{"compound": "RbNa3(O2)4", "space_group": "#139", "method": "r²SCAN", "magnetic moment [μB per atom]": 0.3}
{"compound": "NaLiFeCl5", "space_group": "#15", "method": "r²SCAN+U+rVV10", "magnetic moment [μB per atom]": 0.0}
{"compound": "Sr7Ga4HfTa4O24", "space_group": "#1", "method": "r²SCAN", "magnetic moment [μB per atom]": 0.0}
{"compound": "CuInSn2SiN4", "space_group": "P-1", "method": "r²SCAN+rVV10", "magnetic moment [μB per atom]": 0.0}
{"compound": "BaZnSe2", "space_group": "#62", "method": "r²SCAN", "magnetic moment [μB per atom]": 0.0}
{"compound": "Y6CrSi2S14", "space_group": "P1", "method": "r²SCAN", "magnetic moment [μB per atom]": 0.0}
{"compound": "MgCdSn2As4", "space_group": "#82", "method": "r²SCAN+rVV10", "magnetic moment [μB per atom]": 0.0}
{"compound": "Am2O2BrCl", "space_group": "#99", "system": "1/1 SL", "method": "HSE06", "magnetic moment [μB per atom]": 2.0}